## tetragonal Ca2La2Rh (P4/mmm)
r2SCAN results
absorption of a small sphere in water (400 to 700 nm): 30 μm²/μm³
absorption of a small sphere in water (700 to 1350 nm): 6.7 μm²/μm³

## tetragonal CaZr4Rh5 (P4/mmm)
r2SCAN results
absorption of a small sphere in water (400 to 700 nm): 17 μm²/μm³
absorption of a small sphere in water (700 to 1350 nm): 6.8 μm²/μm³

## Heusler ErCu2In
r2SCAN results
absorption of a small sphere in water (400 to 700 nm): 17 μm²/μm³
absorption of a small sphere in water (700 to 1350 nm): 6.5 μm²/μm³

## Fe6GaSi (P4/mmm)
r2SCAN results
absorption of a small sphere in water (400 to 700 nm): 15 μm²/μm³
absorption of a small sphere in water (700 to 1350 nm): 3.6 μm²/μm³

## SrNiSn2 (Cmcm)
r2SCAN results
absorption of a small sphere in water (400 to 700 nm): 18 μm²/μm³
absorption of a small sphere in water (700 to 1350 nm): 9.1 μm²/μm³

## tetragonal Sr2Au4Ga3Sb (P-4m2)
r2SCAN results
absorption of a small sphere in water (400 to 700 nm): 23 μm²/μm³
absorption of a small sphere in water (700 to 1350 nm): 4.9 μm²/μm³

## NiPt2Te4 (C2/m)
r2SCAN results
absorption of a small sphere in water (400 to 700 nm): 21 μm²/μm³
absorption of a small sphere in water (700 to 1350 nm): 4.0 μm²/μm³

## Pt6Zn5Ga (Immm)
r2SCAN results
absorption of a small sphere in water (400 to 700 nm): 20 μm²/μm³
absorption of a small sphere in water (700 to 1350 nm): 5.9 μm²/μm³